First-principles data

| Compound | Symmetry | Functional | Result |
|---|---|---|---|
| NpLa3Ba2N6 | C2/m | r2SCAN | cell volume 457.2 Å³; number of atoms in the cell 24 |
| Mo16Mg8PoO55 | P1 | HSE06 | cell volume (Z = 1) 1312 Å³ |
| ordered Al0.5Ga0.5N | Pmma | rev-vdW-DF2 | cell volume 124.4 Å³; number of atoms in the cell 8 |
| Zn5CdS6 | R3m | optB86b-vdW | cell volume (hexagonal axes) 742.9 Å³; number of atoms in the cell 36 |
| VTaC2 | R-3m | PET-OMat-S (machine-learned potential) | cell volume (hexagonal axes, Z = 3) 122.2 Å³ |
| rutile MgF2 | P42/mnm | PBE | cell volume 69.80 Å³; number of atoms in the cell 6 |
| SrAsF7 | P-1 | r2SCAN | cell volume (18 atoms) 248.8 Å³; volume per atom 13.82 Å³ |
| PdRbCsH4 | P-4n2 | optB86b-vdW | cell volume (14 atoms) 309.0 Å³ |
| MgRbK3P2 | R3m | PBEsol | cell volume (hexagonal axes) 771.7 Å³; number of formula units Z 3; volume per atom 36.75 Å³ |
| Ge3N4 | P-43m | r2SCAN | cell volume (7 atoms) 81.69 Å³; volume per atom 11.67 Å³ |
| TaZrSi | I4/mmm | PET-MAD-S 1.6 (machine-learned potential) | cell volume 217.9 Å³; number of atoms in the cell 12 |
| Ru2YbSi2 | I4/mmm | r2SCAN | cell volume 165.3 Å³; number of formula units Z 2 |
| Mo4Hf3N7 | C2/m | r2SCAN | cell volume 306.4 Å³; number of atoms in the cell 28 |
| Zn2ZrHf3N2 | Cm | PBEsol | cell volume (16 atoms) 244.2 Å³; volume per atom 15.26 Å³ |
| ordered Hg0.75Zn0.25Se | I-42m | HISS | cell volume (16 atoms) 433.5 Å³; volume per atom 27.10 Å³ |
| SnSiGe2 | P3m1 | SG4 | cell volume 294.9 Å³; number of formula units Z 3 |